Computed values

Q: What does LDA give for PbSb2O6-type CaSb₂O₆ (P3̄1m, #162)?
A: The volume of the conventional unit cell is 119.1 Å³, the number of formula units Z is 1 and the volume per atom is 13.23 Å³.

Task: estimate the r²SCAN result for orthorhombic CaHfNi₂Al₄ (Amm2, #38).
Answer: volume of the conventional unit cell 264.0 Å³ and number of formula units Z 2

Task: estimate the MACE-MPA-0 (machine-learned potential) result for rock-salt CaO (Fm-3m).
Answer: volume of the conventional unit cell (Z = 4) 112.8 Å³ and volume per atom 14.11 Å³

Q: What does SevenNet-0 (machine-learned potential) give for tetragonal Mg₄ZrAg₅ (P4/mmm, #123)?
A: The volume of the conventional unit cell is 189.6 Å³, the number of atoms in the cell is 10 and the volume per atom is 18.96 Å³.

Task: estimate the r²SCAN result for trigonal Sn₅Si (P3m1, #156).
Answer: volume of the conventional unit cell (6 atoms) 195.3 Å³ and volume per atom 32.55 Å³

Q: What does r²SCAN give for tetragonal ZrTiAl₆ (P4/mmm, #123)?
A: The volume of the conventional unit cell is 130.2 Å³, the number of formula units Z is 1 and the volume per atom is 16.27 Å³.

Task: estimate the r2SCAN+D3(BJ) result for In3Bi3S2Se2Te5 (Cm).
Answer: volume of the conventional unit cell (Z = 2) 918.6 Å³

Task: estimate the vdW-DF-cx result for monoclinic PdGeS₄ (P2/m, #10).
Answer: volume of the conventional unit cell (Z = 1) 116.6 Å³

Q: What does r2SCAN+rVV10 give for rhombohedral Ru₄PoTe₇ (R3, #146)?
A: The volume of the conventional unit cell (hexagonal axes, Z = 3) is 805.3 Å³ and the volume per atom is 22.37 Å³.

Q: What does PET-MAD-S 1.6 (machine-learned potential) give for TlLiZnS2 (I-4m2)?
A: The volume of the conventional unit cell (Z = 2) is 208.2 Å³ and the volume per atom is 20.82 Å³.

Q: What does MACE-MPA-0 (machine-learned potential) give for Zn5SeTe4 (R3m)?
A: The volume of the conventional unit cell (hexagonal axes) is 858.6 Å³ and the number of formula units Z is 3.

Q: What does r2SCAN+rVV10 give for hexagonal Lu₄AlN₃ (P6₃/mmc, #194)?
A: The volume of the conventional unit cell is 250.4 Å³, the number of formula units Z is 2 and the volume per atom is 15.65 Å³.

Q: What does r2SCAN+rVV10 give for Th2Sn5N2 (I4/mmm)?
A: The volume of the conventional unit cell (Z = 2) is 439.0 Å³ and the volume per atom is 24.39 Å³.

Task: estimate the r²SCAN result for hexagonal TiMo₂ZnC₂ (P6₃/mmc, #194).
Answer: volume of the conventional unit cell 144.2 Å³ and number of formula units Z 2

Task: estimate the r2SCAN+rVV10 result for C12H12Br6N6Re (P-1).
Answer: volume of the conventional unit cell (Z = 1) 491.7 Å³ and volume per atom 13.29 Å³

Q: What does LDA give for monoclinic Be₃Cu (C2/m, #12)?
A: The volume of the conventional unit cell is 134.2 Å³, the number of formula units Z is 4 and the volume per atom is 8.387 Å³.

Q: What does r2SCAN+U give for monoclinic SrCa₅Mn₄Ga₂O₁₆ (Pm, #6)?
A: The volume of the conventional unit cell is 327.3 Å³, the number of formula units Z is 1 and the volume per atom is 11.69 Å³.

Task: estimate the MACE-MPA-0 (machine-learned potential) result for orthorhombic ZrSi₂O₆ (C222, #21).
Answer: volume of the conventional unit cell (18 atoms) 314.9 Å³

Task: estimate the r2SCAN+rVV10 result for triclinic IrTe₇Br₇ (P1̄, #2).
Answer: volume of the conventional unit cell (Z = 2) 936.6 Å³

Q: What does LDA give for ScTiH3 (P4/nmm)?
A: The volume of the conventional unit cell is 88.80 Å³, the number of formula units Z is 2 and the volume per atom is 8.880 Å³.

Task: estimate the LDA result for rhombohedral In₂CN (R3̄m, #166).
Answer: volume of the conventional unit cell (hexagonal axes, 12 atoms) 155.9 Å³

Q: What does SevenNet-l3i5 (machine-learned potential) give for tetragonal CuHg₂BS₄ (I4̄, #82)?
A: The volume of the conventional unit cell (16 atoms) is 318.6 Å³.

Q: What does PBEsol give for orthorhombic ordered In₂Te₀.₅S₀.₅ (Amm2, #38)?
A: The volume of the conventional unit cell (12 atoms) is 325.0 Å³ and the volume per atom is 27.08 Å³.

Q: What does rVV10 give for monoclinic CoFBr (P2₁/m, #11)?
A: The volume of the conventional unit cell (Z = 2) is 107.3 Å³ and the volume per atom is 17.89 Å³.